Calculated properties

Calculations on a substitutional Sn impurity at the Si site (Sn(Si)) in tetragonal Fe4IrCoSi2 (iron iridium cobalt silicide) (P-4m2, #115) (1 out of 8) with PBEsol yield an energy of substitution of 2.0 eV.
With MACE-MPA-0 (machine-learned potential), we obtain for a substitutional Au impurity at the Pb site (Au(Pb)) (site 1 of 4) in monoclinic Sn3Pb4S6Se (Cm, #8) (1 out of 12) an energy of substitution of 1.3 eV.